[r²SCAN] Y3Mg3PdAg2 (space group P-62m): electrons per atom (filled shells, Y 4d) = 2.2, band centre from the Fermi level (filled shells, Y 4d) = -1.65 eV, electrons per atom (filled shells, Pd 4d) = 9.5, band centre from the Fermi level (filled shells, Pd 4d) = -3.29 eV, electrons per atom (filled shells, Ag 4d) = 9.7, band centre from the Fermi level (filled shells, Ag 4d) = -5.41 eV
[r²SCAN] NaAlSiSe4 (space group I-4): bulk modulus = 25 GPa
[r²SCAN] ErBiO3 (space group R3c): bulk modulus = 56 GPa
[PBEsol] δ-Pd2Al3 (space group P-3m1): calculated band gap = 0.00 eV
[WC] Pt8AgAu (space group P2/m): volume = 15.5 Å³ per atom
[HSE06] NaSrCeBr6 (space group P-31c): calculated band gap = 4.82 eV
[MACE-MPA-0 (machine-learned potential)] AuNi2Si (space group I4/mcm): volume = 12.9 Å³ per atom
[r2SCAN+rVV10] Cs2AuCl (space group Cmcm): field gradient Vzz (Cl) = -0.39 ×10²¹ V/m², field gradient's asymmetry (Cl) = 0.03, quadrupole coupling size (Cl) = 0.772 MHz, highest NQR line (Cl) = 0.386 MHz
[r²SCAN] BaMgH3F (space group Cmcm): electron density of states mass = 0.50 m_e, effective density of conduction states at 300 K = 8.9e+18 per cm³, distance to the next conduction band = 1.00 eV, hole mass = 0.69 m_e, hole density of states mass = 0.67 m_e, effective density of valence states at 300 K = 1.4e+19 per cm³
[r²SCAN] Ba2Pd4Sn3Ge (space group P-4m2): volume = 23.8 Å³ per atom
[the study of a defect (r2SCAN, against HSE06's band edges)] chalcopyrite AgAlTe2, interstitial H: defect's formation energy in mid-gap, under the growth that favours it = 1.78 eV
[r2SCAN+rVV10 shifted to the HSE06 gap] Sr3Cu2O4Br2 (space group I4/mmm): refractive index at 589 nm (across c) = 2.45, refractive index at 589 nm (along c) = 1.91
[HSE06] BaAg2SiSe3S (space group Cm): highest zone-centre vibration of the computed cell = 505.3 cm⁻¹, energy of mixing from BaAg2SiSe4 and BaAg2SiS4 in the I-42m structure = 3.637 meV/atom
[r²SCAN] La2H2TeS (space group P-3m1): nearest neighbours (La–H) = 2.40 Å, nearest neighbours (La–S) = 3.04 Å, nearest neighbours (H–Te) = 3.27 Å
[r2SCAN + SOC] K2Be2Si3O9 (space group P21/c): valence spin splitting = 0.00 meV, valence spin splitting coefficient α = 0.00 eV Å, conduction spin splitting = 0.00 meV, conduction spin splitting coefficient α = 0.00 eV Å
[r²SCAN] WIr2Zn (space group P4/mmm): interband ε2 (0.5 eV) = 30, interband ε2 (0.75 eV) = 22, interband ε2 (1 eV) = 23, interband ε2 (1.25 eV) = 20, interband ε2 (1.5 eV) = 19, interband ε2 (2 eV) = 34
[HISS] SrCaAu2Ga2 (space group P-3m1), ε_[1-100] = +1.5%, uniaxial: density of states within about 0.2 eV of the Fermi level = 0.415 states/eV per atom, energy relative to the unstrained cell = 1.226 meV/atom, uniaxial stress, positive in tension = 1.316 GPa
[r2SCAN + SOC] BaCdAsF (space group P4/nmm): undoped Seebeck coefficient with scattering by density of states (600 K) = -932 μV/K, undoped Seebeck coefficient with scattering by density of states (900 K) = -641 μV/K
[r²SCAN] NdRhH6 (space group R-3m) (remark: 4f levels left out): energy above hull = 0.0 meV/atom, density = 5.94 g/cm³
[r2SCAN+rVV10] La3As4 (space group P-1): density = 5.90 g/cm³, energy above competing phases = 49 meV/atom, cohesive energy = 5.10 eV/atom, states at Fermi level = 0.05 per eV per atom
[HSE06] α-quartz SiO2, complex formed by Si-site Al and Si-site Ge: net spin moment (charge 0) = 1 μB
[r²SCAN] GaBAs2 (space group R3m), at 2.5 GPa: lowest optical phonon at the zone centre (negative if imaginary) = 86.84 cm⁻¹
[PBEsol] Mn2Au3 (space group I4/mmm), +1% (001) biaxial strain (remark: doubtful): magnetocrystalline anisotropy (positive for an easy axis) = 0.034 meV/atom, magnetocrystalline anisotropy per volume (positive for an easy axis) = 0.335 MJ/m³
[r2SCAN shifted to the HSE06 gap + SOC] Tl2AgCaBr5 (space group Cmc21): refractive index at 589 nm (along a) = 2.19, refractive index at 589 nm (along b) = 2.18, refractive index at 589 nm (along c) = 2.15
[r2SCAN+rVV10] Cu2SiTe2S (space group Imm2): shear modulus = 28 GPa, Young's modulus = 74 GPa
[r2SCAN+rVV10 with HSE06 band edges] baddeleyite-type HfO2(−111) covered by Rh(001): electron barrier = 2.51 eV
[PBEsol] LaTiPt2Ga (space group I-4m2) (remark: without LO-TO splitting): top optical phonon = 244 cm⁻¹
[r²SCAN] TaRu5 (space group P-62m): width of hyperbolic range = 0.00 eV, mean interband ε2 from 800 to 2500 nm = 92
[r²SCAN] Y3Mg3AgZn2 (space group P-62m): resistivity times mean free path along worst axis = 25.6 ×10⁻¹⁶ Ω m²
[r²SCAN] Y3Pd7Au2 (space group R-3m): interband ε2 (3 eV) = 11, interband ε2 (5 eV) = 6.3
[r2SCAN+rVV10] BaZrN2(001)/MoSe2(0001): work of separation = 0.540 J/m², shortest distance across = 3.46 Å, interface dipole = -2.02 eV
[r²SCAN] AcHSe (space group P63/mmc): calculated least direct gap = 2.95 eV, calculated band gap with spin-orbit coupling = 2.88 eV